the BaLaCuTe$_3$ (101) surface (Pnma) was studied in the study of adsorption in HSE06 (starting from r2SCAN+rVV10's structures), where its HSE06 adsorption energy of O equals 0.89 eV, its HSE06 adsorption energy of S equals -0.34 eV and its HSE06 adsorption energy of O relative to that of S equals 1.228 eV. Within the study of adsorption in HSE06 (starting from r2SCAN+rVV10's structures), the chalcopyrite ZnSiAs$_2$ (110) surface (I$\bar{4}$2d) is found to have a HSE06 adsorption energy of O of 0.36 eV, a HSE06 adsorption energy of S of -0.14 eV and a HSE06 adsorption energy of O relative to that of S of 0.50 eV.